Simulation summary

P-3m1 TiTe2(0001) on F-43m AlAs(110) was studied in r2SCAN+rVV10, where its minimum atom–atom distance between film and substrate equals 3.57 Å and its interfacial dipole equals 0.103 eV.
Within r2SCAN+rVV10, a Hf(0001)/ZrSe3(001) junction is found to have a minimum atom–atom distance between film and substrate of 2.53 Å and an interfacial dipole of -0.08 eV.
a CuAu3(100)/SrN2O6(100) junction was studied in r2SCAN+rVV10, where its minimum atom–atom distance between film and substrate equals 2.07 Å and its interfacial dipole equals 0.11 eV.